Simulation summary

Within r2SCAN+rVV10, I4/mmm Pt2Si(101) on P-3m1 Er2O2Se(01-11) is found to have a closest atomic contact across the interface of 2.33 Å and an interface dipole barrier of 1.15 eV.

Within r2SCAN+rVV10, Fd-3m ScNi2(111) on P63mc BeO(11-20) is found to have a closest atomic contact across the interface of 2.07 Å and an interface dipole barrier of 0.50 eV.

Within r2SCAN+rVV10, I4/mcm CuAl2(101) on P63/m PrBr3(10-10) is found to have a closest atomic contact across the interface of 2.62 Å and an interface dipole barrier of 0.410 eV.

Within r2SCAN+rVV10, a NdOBr (001) [P4/nmm]/ZnGa₂O₄ (100) [Fd3̄m] junction is found to have a closest atomic contact across the interface of 2.36 Å and an interface dipole barrier of -0.10 eV.